Calculations on V2Ti4O9 (Cc, monoclinic) with r2SCAN+U yield an atomic volume of 10.6 Å³ per atom.
Calculations on NiPd2Zn9 (P-1) with r2SCAN yield an atomic volume of 13.7 Å³ per atom.